Calculated properties

Crystal	Space group	Theory	Remark	Result
Li4SrSi2S2	P-3m1	r2SCAN	-	density 2.30 g/cm³; energy above competing phases 76 meV/atom; cohesive energy 3.68 eV/atom
NaVN2	R32	r2SCAN	-	density 2.69 g/cm³; energy above competing phases 95 meV/atom; cohesive energy 4.65 eV/atom
NbPt3	I4/mmm	r2SCAN	-	density 18.01 g/cm³; cohesive energy 6.58 eV/atom; states at Fermi level 0.487 per eV per atom
La2YB10O19	C2	r2SCAN	-	density 3.88 g/cm³
a-FeBP (atomic ratio Fe:B:P = 74:20:6)	-	r2SCAN	a learned potential made the glass	density 7.16 g/cm³
YLi4Ag	F-43m	r2SCAN	-	density 3.311 g/cm³; mean distance to the nearest neighbour 2.827 Å; lattice constant a 7.666 Å; mean distance from the Li site to its 6 nearest neighbours 2.710 Å
Ga2Si2O7	P-1	r2SCAN	-	density 4.22 g/cm³; cohesive energy 5.74 eV/atom
NiPdF4	P2/c	r²SCAN+U	-	density 5.41 g/cm³; energy above competing phases 21 meV/atom